Calculated properties

Dy-Co-Ga compound DyCoGa5 (space group P4/mmm, #123) / r²SCAN / minimum over directions of the r2SCAN phonon-limited resistivity ρ at room temperature 11.43 μΩ·cm / resistivity anisotropy ρ_max/ρ_min (r2SCAN) 2.15 / phonon-limited resistivity at 77 K from the Ziman formula (r2SCAN) 2.31 μΩ·cm / temperature coefficient of the phonon-limited resistivity at room temperature in r2SCAN 0.358 % per K / Drude momentum relaxation time at room temperature calculated with r²SCAN 15.1 fs / r2SCAN plasma frequency 4.82 eV